1T-iridium ditelluride by r²SCAN => middle principal plasma frequency normalised by the highest 1, solar absorption efficiency of a flat surface 45 %, localised surface plasmon Q factor (−ε1/ε2) for 1550 nm light 0.58, reflectivity R(λ = 1550 nm) 72 %, ΔR between polarizations at 1550 nm 4 points
amorphous SiNO (atomic ratio Si:N:O = 40:40:20), substitutional chlorine on the nitrogen site, mean across sites, Fermi energy at the valence band edge, with molecular Cl2 and molecular N2 as reference states by r²SCAN (remark: the same calculation in HSE06 failed its lab check in oxides; a learned potential made the glass; a lower structure may be missing) => E_f (q = +2) 0.90 eV, E_f (q = +1) 2.30 eV, E_f (q = 0) 3.53 eV
tetragonal ordered Ba0.5Sr0.5CuSF (P4mm), electrons in the conduction band by HSE06 with spin–orbit coupling => S (300 K, doping 1e+18 cm⁻³) -500 μV/K, S (300 K, doping 1e+19 cm⁻³) -304 μV/K, S (300 K, doping 1e+20 cm⁻³) -121 μV/K, S (300 K, doping 1e+21 cm⁻³) -21 μV/K
monoclinic AgAlSeS (Cc), at a temperature of 300 K by r²SCAN => lattice thermal conductivity 0.84 W m-1 K-1, isotopically pure lattice thermal conductivity 0.84 W m-1 K-1, κL at 100 nm grain size 0.68 W m-1 K-1, lattice thermal diffusivity 0.51 mm²/s, constant-volume volumetric heat capacity ρc_v 1.64 MJ/(m³ K), anharmonic phonon linewidth as a percentage of phonon frequency (weighted by heat capacity) 4.5
kesterite copper zinc silicon selenide by r²SCAN => C16 -0.6 GPa
orthorhombic BaLaAgSe2S (Cmcm), at a temperature of 600 K by r²SCAN+rVV10 => lattice thermal conductivity κL of an individual 100 nm crystallite along the a axis 1.1 W m-1 K-1, b-axis lattice thermal conductivity of a single 100 nm grain 0.54 W m-1 K-1, single-grain lattice thermal conductivity κl (c axis, 100 nm grain) 0.83 W m-1 K-1
anosovite-type tritantalum pentanitride, substitutional tin on the tantalum site, 8f site, fractional coordinates 0, 0.13, 0.56 by HSE06 => (2+/3+) CTL above the VBM 0.45 eV, (2+/3+) CTL below the CBM 1.79 eV, (1−/2+) CTL above the VBM 0.51 eV, (1−/2+) CTL below the CBM 1.72 eV
monoclinic nickel germanide Ni5Ge (001) (C2/m), Ni-terminated, with Ni, Ni, Ni and Ni beneath by r²SCAN => work function φ 4.32 eV
In12Sn3Sb (P4/mmm) by r²SCAN => unscreened intraband plasma energy 7.82 eV, unscreened plasma energy (minimum over polarisation directions) 6.22 eV, lowest plasmon energy ħω_pl 11.70 eV, localised surface plasmon Q factor (−ε1/ε2) for 633 nm light 1.5, solar absorptance at zero transmittance 14 %, T_lum (film thickness 10 nm) 13 %
triclinic ordered Hf0.75Zr0.25Se1.25Te0.75 (P1), substitutional niobium on the hafnium site (next to 4 Se and 2 Te), 1-in-6 replacement by HSE06+D3(BJ) (remark: doubtful: the moment doesn't fit the electron count, so bands are partly filled on this k-mesh) => calculated highest occupied to lowest unoccupied eigenvalue gap 0.000 eV, net spin magnetic moment per cell 1.5 μB, highest spin moment of any atom 0.884 μB
orthorhombic Y4GeO8 (Pnma), substitutional nitrogen on the oxygen site, Wyckoff position 4c at (0.4, 0.25, 0.31), growth conditions giving the defect its lowest formation energy by r²SCAN with HSE06 band edges => defect formation energy at mid-gap 2.23 eV
trigonal sodium mercury chromium chloride NaHgCrCl6 (P-31c) by r²SCAN+U+rVV10 => NN Cr–Cl separation 2.36 angstrom, NN Hg–Cl separation 2.67 angstrom, NN Na–Cl separation 2.79 angstrom